Simulation summary

Task: estimate the r²SCAN+rVV10 result for Sr₂MgPt (space group R3m).
Answer: layer strain when freed 0.4 %, layer spacing in the crystal 7.83 Å and shortest contact between layers 4.49 Å